DFT results

Within DFT (r2SCAN), ordered Sc₃.₅Ga₁.₅N (Cmmm) is found to have a nearest-neighbour bond length d(Sc–N) of 2.14 Å and a nearest-neighbour bond length d(Sc–Ga) of 2.92 Å.
PtSnSe (Pca2₁) was studied in DFT (r2SCAN), where its nearest-neighbour bond length d(Pt–Se) equals 2.61 Å and its nearest-neighbour bond length d(Pt–Sn) equals 2.64 Å.
Within r2SCAN+rVV10, Tl₂Sc₂US₆ (C2/m) is found to have a nearest-neighbour bond length d(Sc–S) of 2.59 Å, a nearest-neighbour bond length d(U–S) of 2.69 Å and a nearest-neighbour bond length d(Tl–S) of 3.16 Å.
Within DFT (r2SCAN), BiCuIrO₅ (Cc) is found to have a nearest-neighbour bond length d(Cu–O) of 1.88 Å, a nearest-neighbour bond length d(Ir–O) of 1.88 Å and a nearest-neighbour bond length d(Bi–O) of 2.28 Å.
Sr₂CoRh₂ (Immm) was studied in DFT (r2SCAN), where its nearest-neighbour bond length d(Co–Rh) equals 2.53 Å and its nearest-neighbour bond length d(Sr–Rh) equals 3.13 Å.
Within r2SCAN+rVV10, RbLi₂IBr₂ (P2₁/m) is found to have a nearest-neighbour bond length d(Li–Br) of 2.41 Å, a nearest-neighbour bond length d(Li–I) of 2.80 Å and a nearest-neighbour bond length d(Rb–Br) of 3.44 Å.
Within r2SCAN+U+rVV10, NaMnBr₃ (R3̄) is found to have a nearest-neighbour bond length d(Mn–Br) of 2.68 Å and a nearest-neighbour bond length d(Na–Br) of 2.86 Å.
Within r2SCAN+rVV10, Cs₂Y₆N₂Te₇ (C2/m) is found to have a nearest-neighbour bond length d(Y–N) of 2.15 Å, a nearest-neighbour bond length d(Y–Te) of 3.03 Å and a nearest-neighbour bond length d(Cs–Te) of 3.81 Å.
ordered Hf₃In₀.₅Ga₀.₅ (P4/mmm) was studied in DFT (r2SCAN), where its nearest-neighbour bond length d(Hf–Ga) equals 3.03 Å, its NN Hf–Hf separation equals 3.03 Å and its nearest-neighbour bond length d(Hf–In) equals 3.08 Å.
Rb₄AuOI (Cmcm) was studied in r2SCAN+rVV10, where its nearest-neighbour bond length d(Rb–O) equals 2.68 Å, its nearest-neighbour bond length d(Rb–Au) equals 3.61 Å and its nearest-neighbour bond length d(Rb–I) equals 3.62 Å.
Within DFT (r2SCAN), Zr₆RuN₄ (Cmcm) is found to have a nearest-neighbour bond length d(Zr–N) of 2.24 Å and a nearest-neighbour bond length d(Zr–Ru) of 2.60 Å.
Within DFT (r2SCAN), Ca₃Cu₇Zn₂ (R3̄m) is found to have a nearest-neighbour bond length d(Cu–Zn) of 2.51 Å, a NN Cu–Cu separation of 2.56 Å, a nearest-neighbour bond length d(Ca–Cu) of 3.00 Å and a nearest-neighbour bond length d(Ca–Zn) of 3.00 Å.
Within DFT (r2SCAN), GaAl₂N₃ (Cm) is found to have a nearest-neighbour bond length d(Al–N) of 1.88 Å and a nearest-neighbour bond length d(Ga–N) of 1.93 Å.
HfAuAl (P-6m2) was studied in DFT (r2SCAN), where its nearest-neighbour bond length d(Au–Al) equals 2.55 Å and its nearest-neighbour bond length d(Hf–Au) equals 3.01 Å.
Within r2SCAN+rVV10, PdSnS₄ (P2/m) is found to have a nearest-neighbour bond length d(Pd–S) of 2.41 Å and a nearest-neighbour bond length d(Sn–S) of 2.54 Å.
SrPdPtGa₂ (P4/nmm) was studied in DFT (r2SCAN), where its nearest-neighbour bond length d(Pt–Ga) equals 2.52 Å, its nearest-neighbour bond length d(Pd–Ga) equals 2.53 Å and its nearest-neighbour bond length d(Sr–Pd) equals 3.33 Å.
Sr₂YPd₄Ga₃ (P4̄m2) was studied in DFT (r2SCAN), where its nearest-neighbour bond length d(Pd–Ga) equals 2.54 Å, its nearest-neighbour bond length d(Y–Pd) equals 2.80 Å and its nearest-neighbour bond length d(Sr–Pd) equals 3.34 Å.
Ba4Sb2O (P21/m) was studied in r2SCAN+rVV10, where its nearest-neighbour bond length d(Ba–O) equals 2.41 Å and its nearest-neighbour bond length d(Ba–Sb) equals 3.40 Å.
Cs₂SnVBr₆ (Fm3̄m) was studied in r2SCAN+U+rVV10, where its nearest-neighbour bond length d(V–Br) equals 2.64 Å, its nearest-neighbour bond length d(Sn–Br) equals 2.90 Å and its nearest-neighbour bond length d(Cs–Br) equals 3.92 Å.
Within DFT (r2SCAN), Ca₈PdGa₂ (C2/m) is found to have a nearest-neighbour bond length d(Ca–Ga) of 3.05 Å and a nearest-neighbour bond length d(Ca–Pd) of 3.09 Å.
Within r2SCAN+rVV10, FrCuCl₆ (P1̄) is found to have a NN Cl–Cl separation of 2.07 Å, a nearest-neighbour bond length d(Cu–Cl) of 2.16 Å and a nearest-neighbour bond length d(Fr–Cl) of 3.52 Å.
YGaTeO₆ (P3̄1c) was studied in DFT (r2SCAN), where its nearest-neighbour bond length d(Te–O) equals 1.93 Å, its nearest-neighbour bond length d(Ga–O) equals 1.98 Å and its nearest-neighbour bond length d(Y–O) equals 2.30 Å.
Tl₂TiCl₅F (I4mm) was studied in r2SCAN+rVV10, where its nearest-neighbour bond length d(Ti–F) equals 1.81 Å, its nearest-neighbour bond length d(Ti–Cl) equals 2.35 Å and its nearest-neighbour bond length d(Tl–Cl) equals 3.36 Å.
Within r2SCAN+rVV10, PdSe2Cl6 (C2/c) is found to have a nearest-neighbour bond length d(Se–Cl) of 2.16 Å and a nearest-neighbour bond length d(Pd–Cl) of 2.32 Å.